Calculated properties

r2SCAN+rVV10 gives Rb2BaUTe4 (P2/m) an energy above hull of 15 meV/atom, a cohesive energy of 3.91 eV/atom and a density of 5.28 g/cm³. DFT-r2SCAN predicts that potassium orthophosphate (Pnma) has a rms displacement at 298 K (K, a) of 0.130 Å, a rms displacement at 298 K (K, b) of 0.127 Å, a rms displacement at 298 K (K, c) of 0.131 Å, a rms displacement at 298 K (P, a) of 0.095 Å, a rms displacement at 298 K (P, b) of 0.090 Å and a rms displacement at 298 K (P, c) of 0.094 Å. r2SCAN+rVV10 gives Nb3SI4Br3 (P3m1) a hole mass (in the ab plane) of 5.9 m_e and a hole mass (along c) of 9.3 m_e. DFT-HSE06 gives NaHg2GaS4 (C2) (remark: doubtful: it includes the strain energy of another functional's geometry) an energy relative to the I-42m order of 23.56 meV/atom.